Calculated properties

1. MoTc₂ (space group P3̄m1): r²SCAN+rVV10 magnetic moment 0.00 μB/formula unit